First-principles data

| Compound | Symmetry | Method | Theoretical excess of the least direct gap over the band gap in TASK [eV] |
|---|---|---|---|
| Ba₂Ti₂GeO₈ | Cmm2 | TASK | 0.00 |
| BeSiP2 | I-42d | TASK | 0.00 |
| ZnSb₂O₄ | P4₂/mbc | TASK | 0.00 |
| Mg₃N₂ | Ia3̄ | TASK | 0.00 |